Compound & Space group & measured & Method & Result \\
\hline
Ti5Mn4Al & P4/mmm & - & r²SCAN & T$_C$ 632 K; mean-field critical temperature 1050 K; T$_{CW}$ 1030 K \\
Ag$_2$Cl$_8$K$_3$Mn & P-3m1 & - & r²SCAN & T$_C$ 202 K; mean-field critical temperature 405 K; T$_{CW}$ 405 K; magnon bandwidth W 79 meV \\
Ba$_3$Ir$_2$O$_9$Y & P-3m1 & - & r²SCAN & T$_C$ 329 K; mean-field critical temperature 701 K; T$_{CW}$ 701 K; magnon bandwidth W 616 meV \\
filled skutterudite EuFe$_4$P$_{12}$ & - & Curie temperature 99 K (filled skutterudite) & r2SCAN+U & T$_C$ 204 K; mean-field critical temperature 257 K; magnon bandwidth W 274 meV \\
FeO$_6$Se$_2$ & P2$_1$/c & - & r2SCAN+U & T$_C$ 57 K; mean-field critical temperature 82 K; T$_{CW}$ 82 K; magnon bandwidth W 23 meV; magnon stiffness 45 meV Å²; exchange stiffness constant 0.54 pJ/m \\
AsMnO$_4$ & P2$_1$/c & - & r2SCAN+U & T$_C$ 21 K; mean-field critical temperature 30 K; T$_{CW}$ 30 K; magnon bandwidth W 8.3 meV; magnon stiffness 13 meV Å²; exchange stiffness constant 0.29 pJ/m \\
NiSO$_3$·6H$_2$O & R3 & - & r2SCAN+U+rVV10 & T$_C$ 0.29 K; mean-field critical temperature 0.42 K; T$_{CW}$ 0.42 K; magnon bandwidth W 0.22 meV; magnon stiffness 0.57 meV Å²; exchange stiffness constant 0.00 pJ/m \\
HO$_7$P$_2$V & P2$_1$ & - & r2SCAN+U & T$_C$ 3.3 K; mean-field critical temperature 4.3 K; T$_{CW}$ 4.3 K; magnon bandwidth W 2.2 meV; magnon stiffness 5.7 meV Å²; exchange stiffness constant 0.04 pJ/m \\
Br$_8$NaV$_2$ & C2/m & - & r²SCAN & T$_C$ 75 K; mean-field critical temperature 112 K; T$_{CW}$ 112 K; magnon bandwidth W 69 meV \\
Fe$_2$Ti$_3$Zn$_3$ & P-62m & - & r²SCAN & T$_C$ 766 K; mean-field critical temperature 1010 K; T$_{CW}$ 1010 K; magnon bandwidth W 443 meV \\
LaO$_{12}$Ti$_4$Y$_3$ & Pm & - & r2SCAN+U & T$_C$ 42 K; mean-field critical temperature 62 K; T$_{CW}$ 62 K; magnon bandwidth W 61 meV; magnon stiffness 71 meV Å²; exchange stiffness constant 0.48 pJ/m \\
AuPd$_5$Pt$_4$ & P4/mmm & - & r²SCAN & T$_C$ 147 K; mean-field critical temperature 205 K; T$_{CW}$ 196 K; magnon bandwidth W 580 meV \\
MoO$_7$Sc$_3$ & C222$_1$ & - & r2SCAN+U & T$_C$ 7.2 K; mean-field critical temperature 21 K; T$_{CW}$ 21 K; magnon bandwidth W 24 meV; magnon stiffness 15 meV Å²; exchange stiffness constant 0.05 pJ/m \\
Ni5Cu4 & I4/mmm & - & r²SCAN & T$_C$ 217 K; mean-field critical temperature 327 K; T$_{CW}$ 327 K; magnon bandwidth W 585 meV \\
Ni$_2$O$_4$Zn & I4$_1$/amd & - & r2SCAN+U & T$_C$ 40 K; mean-field critical temperature 49 K; T$_{CW}$ 49 K; magnon bandwidth W 43 meV; magnon stiffness 68 meV Å²; exchange stiffness constant 0.79 pJ/m \\